Computed values

With PBEsol+D3, we obtain for RbIBr2 (R-3m) a cell volume V (hexagonal axes, 12 atoms) of 590.9 Å³. Calculations on TlLi2AsO4 (I-42m) with r²SCAN+D3(BJ) yield a unit-cell volume of 211.9 Å³, a number of atoms in the cell of 16 and a volume per atom of 13.24 Å³. With r2SCAN meta-GGA, we obtain for Pt2UBa (Pmmn) a cell volume of 212.1 Å³ and a number of formula units Z of 2. With DFT (PBEsol), we obtain for γ-CuTi (P4/nmm) a unit cell volume of 55.43 Å³, a number of formula units Z of 2 and a volume per atom of 13.86 Å³.